Calculated properties

Within r2SCAN with HSE06 band edges, the HfOs/GaN (0001) interface (remark: this method failed its lab check) is found to have an n-type Schottky barrier height of 0.67 eV and a p-type Schottky barrier height of 2.49 eV.

Within r2SCAN with HSE06 band edges, the CaMg2/ZnO (10-10) interface (remark: this method failed its lab check) is found to have an n-type Schottky barrier height of -0.07 eV and a p-type Schottky barrier height of 2.57 eV.